First-principles data

## Nb4ZnGaC2 [P-6m2]
DFT-r2SCAN results
energy of formation: -0.5 eV/atom

## Hg2Cd2ZnTe5 [I-4m2], missing tellurium atom, Wyckoff position 2c at (0, 0.5, 0.25), growth conditions giving the defect its lowest formation energy
r²SCAN+rVV10 with HSE06 band edges results
remark: further charges may be stable
formation energy with Fermi level at valence band top (charge +2): 0.52 eV
formation energy with Fermi level at valence band top (charge 0): 1.18 eV
formation energy with Fermi level at valence band top (charge -1): 2.16 eV
formation energy with Fermi level at valence band top (charge -2): 2.96 eV
formation energy with Fermi level at valence band top (charge -3): 4.54 eV

## Co6PdNi5 [Immm]
MACE-MPA-0 (machine-learned potential) results
bulk modulus: 213 GPa

## Ba4MgIn3 [P4/mmm]
DFT-r2SCAN results
states at the Fermi level: 0.60 per eV per atom

## Li5ReO6 [C2/m], nitrogen-on-oxygen substitution, Wyckoff position 4i (0.27, 0, 0.73)
r²SCAN with HSE06 band edges results
transition level above valence band (+3/+2): 1.78 eV
transition level below conduction band (+3/+2): 1.82 eV

## FePt2Ni [I4/mmm]
EAM (force field) results
shear modulus (Hill average): 53.02 GPa
Young's modulus (Hill average): 146.8 GPa
elastic constant C11: 275.9 GPa
elastic constant C12: 184.6 GPa
elastic constant C13: 196.6 GPa
elastic constant C33: 214.5 GPa

## MoO3 [P63/m], for T = 600 K
DFT-r2SCAN results
median speed (heat carriers along the worst direction): 1.9 km/s
median lifetime (heat carriers along the worst direction): 12 ps

## MgZr3Pt2PdAl2 [Amm2]
DFT-r2SCAN results
volume: 18 Å³/atom

## cubic Cs2AgBiBr6
PBE+D3 results
energy of formation: -1.1 eV/atom

## Ba2Fe2N3 [Cmce]
DFT-r2SCAN results
states at the Fermi level per eV per atom of its element (Ba 5d): 0.18
states at the Fermi level per eV per atom of its element (Fe 3d): 0.46
states at the Fermi level per eV per atom of its element (N 2p): 0.26

## SrAuO2 [C2/m]
DFT-r2SCAN results
calculated least direct gap: 2.09 eV

## Zr5Si2Sb2 [Cmce]
DFT-r2SCAN results
interband ε2 (0.5 eV): 61
interband ε2 (0.75 eV): 46
interband ε2 (1 eV): 38
interband ε2 (1.25 eV): 27
interband ε2 (1.5 eV): 21
interband ε2 (2 eV): 14

## RbAuPuSe3 [Cmcm]
r²SCAN+rVV10 results
mean electron mass: 8.80 m_e

## W2Mo2SeS7 [P1]
r²SCAN+D3(BJ) results
hole mass (harmonic mean over directions): 0.723 m_e
highest zone-centre vibration of the computed cell: 452.5 cm⁻¹
energy of mixing from WMoSe4 and WMoS4 in the Cm structure: 1.671 meV/atom

## Cu3Ag [Pmmm]
DFT-r2SCAN results
mean Bader basin volume (Cu): 11.9 Å³
mean Bader basin volume (Ag): 16.1 Å³

## monolayer GeSe on 1T-TaS2
r²SCAN+rVV10 results
unrelaxed work of separation: 0.361 J/m²
spacing: 3.141 Å
work function of the contact: 5.193 eV

## CaCoRuP2 [I-4m2]
DFT-r2SCAN results
absorption of a small sphere in water (400 to 700 nm): 20 μm²/μm³
absorption of a small sphere in water (700 to 1350 nm): 6.9 μm²/μm³

## Bi6HfO8(PO4)2 [C2], nitrogen-on-oxygen substitution, 2b position, fractional coordinates 0, 0.76, 0.5, optimal growth conditions for forming the defect
r²SCAN with HSE06 band edges results
remark: further charges may be stable
formation energy with Fermi level at valence band top (charge +3): -1.50 eV
formation energy with Fermi level at valence band top (charge 0): 3.56 eV
formation energy with Fermi level at valence band top (charge -1): 4.77 eV

## SrCaSb [I4/mmm]
r²SCAN + SOC results
remark: The undoped crystal's own electrons and holes change the coefficient by 10 μV/K or more up to 10¹⁸ per cm³ at 300 K, up to 10²⁰ at 600 K and up to 10²¹ at 900 K, and the second set's often at heavier doping and lower temperature too. Those values, of which some even have their sign reversed, hang on the gap, and on giving electrons and holes the same relaxation time. r2SCAN usually makes a gap too narrow
undoped conductivity over relaxation time (a, 300 K): 0.015 ×10¹⁸ per Ω m s
undoped conductivity over relaxation time (a, 600 K): 0.89 ×10¹⁸ per Ω m s
undoped conductivity over relaxation time (a, 900 K): 3.9 ×10¹⁸ per Ω m s
undoped conductivity over relaxation time (c, 300 K): 0.0074 ×10¹⁸ per Ω m s
undoped conductivity over relaxation time (c, 600 K): 0.40 ×10¹⁸ per Ω m s
undoped conductivity over relaxation time (c, 900 K): 1.7 ×10¹⁸ per Ω m s

## Ta2Ni3Zn [P63/mmc], (10-10) surface, 4.2 Å film
DFT-HSE06 results
density of states within about 0.2 eV of the Fermi level: 0.552 states/eV per atom

## rhombohedral PdCoO2(01-15)/orthorhombic BaPd(010) stack
r²SCAN+rVV10 results
work of separation: 2.23 J/m²
shortest distance across: 2.43 Å
contact potential: 2.18 eV

## Y2Ni6B [Fm-3m]
DFT-r2SCAN results
nearest neighbours (Ni–B): 2.03 Å
nearest neighbours (Y–Ni): 2.75 Å

## Ca2Bi10O17 [P1]
r²SCAN+rVV10 results
mean electron mass: 1.70 m_e

## hexagonal NbSi2
DFT-r2SCAN results
remark: without LO-TO splitting
top optical phonon: 397 cm-1